DFT results

- NaZr3Te6 (P-3m1): DFT-r2SCAN total spin moment 0.00 μB per formula unit
- LaOsSi3 (I4mm): DFT-r2SCAN total magnetic moment 0.00 μB/formula unit
- Sc4Co3Ir (Pmmm): DFT-r2SCAN magnetic moment 0.00 μB per formula unit
- HfZrCo4 (F-43m): DFT-r2SCAN total spin moment 4.06 μB per formula unit
- tetragonal CrRu₅Si₄ (P4/mmm, tetragonal): r2SCAN+rVV10 (remark: not the ground state) net magnetic moment 2.53 μB/formula unit
- Mg3Br5F (P31m): DFT-r2SCAN M_tot per f.u. 0.00 Bohr magnetons
- trigonal MgBe₂As₂ (P-3m1, trigonal): HSEsol total spin moment 0.00 μB per formula unit
- hexagonal LiGdAu₂ (P6₃/mmc, hexagonal): DFT-r2SCAN total magnetic moment 0.00 μB per formula unit
- hexagonal Ta₃V₂Ge₃ (P6₃/mcm, hexagonal): DFT-r2SCAN magnetic moment 0.00 μB/formula unit
- rhombohedral Li₁₂Ca₂La₂Te₃ (R-3m, rhombohedral): DFT-r2SCAN magnetic moment per formula unit 0.00 μB
- monoclinic Nd₂TiVO₆ (P2₁/c, monoclinic): DFT-r2SCAN (remark: 4f moments left out) total spin moment 0.00 μB per formula unit
- monoclinic FeNb₂S₆ (Cc, monoclinic): rVV10 (remark: another spin order may be lower) magnetic moment 0.67 μB per formula unit
- hexagonal VMoSe₂Te₂ (P-6m2, hexagonal): rVV10+SOC (remark: another spin order may be lower) magnetic moment 0.95 μB per formula unit
- tetragonal NiRuIr₆ (P4/mmm, tetragonal): DFT-r2SCAN magnetic moment per formula unit 0.00 μB
- cubic Ca₄Hg₃Sb (Im-3m, cubic): DFT-r2SCAN magnetic moment 0.00 μB/formula unit
- Hf5Co2Te2 (Cmcm): DFT-r2SCAN magnetic moment per formula unit 0.00 μB